{"compound": "amorphous 83.7ZnO–8.7Al₂O₃–7.6SnO₂ (mol%)", "method": "r2SCAN with HSE06's shift", "remark": "a learned potential made the glass", "refractive index at 633 nm": 1.976}
{"compound": "amorphous 40.5In₂O₃–31.9Ga₂O₃–27.6ZnO (mol%)", "method": "r2SCAN with HSE06's shift", "remark": "a learned potential made the glass", "refractive index at 633 nm": 2.044}
{"compound": "amorphous Sn70Mg30 oxide", "method": "r2SCAN with HSE06's shift", "remark": "a learned potential made the glass", "refractive index at 633 nm": 1.989}
{"compound": "amorphous 58.2SnO₂–21.3Al₂O₃–20.6Ga₂O₃ (mol%)", "method": "r2SCAN with HSE06's shift", "remark": "a learned potential made the glass", "refractive index at 633 nm": 1.911}
{"compound": "amorphous Sn42Ga35Zn23 oxide", "method": "r2SCAN with HSE06's shift", "remark": "a learned potential made the glass", "refractive index at 633 nm": 2.010}
{"compound": "amorphous 49ZnO–22GeO₂–17HfO₂–12SnO₂ (mol%)", "method": "r2SCAN with HSE06's shift", "remark": "a learned potential made the glass", "refractive index at 633 nm": 1.990}
{"compound": "amorphous 60.2ZnO–23.7GeO₂–7.5Ga₂O₃–8.6ZrO₂ (mol%)", "method": "r2SCAN with HSE06's shift", "remark": "a learned potential made the glass", "refractive index at 633 nm": 1.926}
{"compound": "amorphous In59Si27Ga14 oxide", "method": "r2SCAN with HSE06's shift", "remark": "a learned potential made the glass", "refractive index at 633 nm": 1.898}
{"compound": "a-N₃₄H₃₃Si₃₃ (density 2.210 g/cm³)", "method": "r2SCAN with HSE06's shift", "remark": "a learned potential made the glass; this method failed a lab check: refractive index", "refractive index at 633 nm": 1.904}
{"compound": "a-Si₆₀B₄₀ (density 2.215 g/cm³)", "method": "r2SCAN with HSE06's shift", "remark": "a learned potential made the glass; this method failed a lab check: refractive index", "refractive index at 633 nm": 3.772}
{"compound": "amorphous 29.9In₂O₃–19.4Al₂O₃–31.3SnO₂–19.4ZnO (mol%)", "method": "r2SCAN with HSE06's shift", "remark": "a learned potential made the glass", "refractive index at 633 nm": 1.982}
{"compound": "amorphous 86.4ZnO–13.6Ga₂O₃ (mol%)", "method": "r2SCAN with HSE06's shift", "remark": "a learned potential made the glass", "refractive index at 633 nm": 2.002}